Computed values

ordered Ga$_{0.2}$Al$_{0.8}$P [No. 44] was studied in r2SCAN, where its hole effective mass along [100] equals 0.46 m₀, its hole effective mass along the c axis equals 0.59 m₀ and its m$_h$* along b equals 0.70 m₀.
Within r2SCAN+rVV10, CaLa3P4 [Pm-3m] is found to have a B$_0$ of 71 GPa.
Within r2SCAN + SOC, Y2Ti2O5S2 [I4/mmm] (remark: The undoped crystal's own electrons and holes change the coefficient by 10 μV/K or more up to 10¹⁸ per cm³ at 900 K, and the second set's often at heavier doping and lower temperature too. Those values hang on the gap, and on giving electrons and holes the same relaxation time. r2SCAN usually makes a gap too narrow. HSE06 gives these bands a gap of 1.91 eV) is found to have a Seebeck coefficient S of the undoped material at 600 K of -148 μV/K and a Seebeck coefficient S of the undoped material at 900 K of -157 μV/K.
Li3Ti3Ir3SnSi2 [Imm2] was studied in r2SCAN (remark: without LO-TO splitting), where its highest Γ-point phonon frequency equals 488 cm-1.
Within HSE06, Cu$_7$V$_6$O$_{19}$ [No. 2] is found to have a largest absolute integrated magnetization in any Cu atomic sphere of 0.73 μ_B.
Within r2SCAN, ordered Zr$_3$ZnAl$_{0.5}$In$_{1.5}$ [No. 107] is found to have a wavenumber of the lowest-lying optical phonon at the Brillouin zone centre (negative if imaginary) of 77.89 cm-1.
Within r2SCAN, MoZn$_6$(100) [No. 225] (4 Zn termination above MoZn$_2$ and, on the other side, MoZn$_2$ termination above 4 Zn) is found to have a mean surface energy γ of 1.60 J m⁻² and a directionally averaged mean tensile surface stress f of 0.9 N/m.
Within r2SCAN, Sr$_2$IrGa$_3$ [No. 194] is found to have an average QTAIM charge of Sr of 1.28 e, an average QTAIM charge of Ir of -1.53 e and an average QTAIM charge of Ga of -0.34 e.